| Crystal | Space group | System | Method | Remark | Result | experimental value |
|---|---|---|---|---|---|---|
| MnP-type WP | Pnma | -2% biaxial strain in the (010) plane | r²SCAN-L | - | calculated E_gap 0.00 eV | unstrained WP (B31, Pnma): band gap = 0 eV (a metal, no gap) |
| Rb3Ac2BiS6 | C2/m | Zr on Ac's site | HSE | - | (+/0) level relative to the valence band maximum 2.95 eV; (+/0) level's depth below the conduction band minimum 0.80 eV; (0/−) level relative to the valence band maximum 3.01 eV; (0/−) level's depth below the conduction band minimum 0.75 eV; (−/2−) level relative to the valence band maximum 3.05 eV; (−/2−) level's depth below the conduction band minimum 0.71 eV | - |
| Eu2B2O5 | P-1 | - | r²SCAN | without spin-orbit coupling | calculated E_gap 0.08 eV | - |
| hexagonal close-packed Mg | - | - | r²SCAN | - | real part of the dielectric function at 633 nm -33; Im(ε) at 633 nm 8.2 | - |
| triclinic As2Fe3Li5O10 | P1, no. 1 | - | r²SCAN+U | - | heat of formation -1.78 eV per atom | - |
| Cs2CeAg2Se4 | C2/m | - | r²SCAN+rVV10 | - | E_hull 0.0 meV atom⁻¹; cohesive energy (E_coh) 3.84 eV per atom; D_calc 5.82 g/cm³ | - |
| o-N4Zr3 | - | conduction-band electrons | r²SCAN with spin–orbit coupling | - | thermopower S with 1e+18 carriers/cm³ at 900 K -722 μV/K; thermopower S with 1e+19 carriers/cm³ at 900 K -527 μV/K; thermopower S with 1e+20 carriers/cm³ at 900 K -328 μV/K; thermopower S with 1e+21 carriers/cm³ at 900 K -124 μV/K | - |
| hexagonal BeCrLa3S7 | P63, no. 173 | - | r²SCAN | - | avg. spin mag. moment per Cr (own + induced) 2.87 Bohr magnetons | - |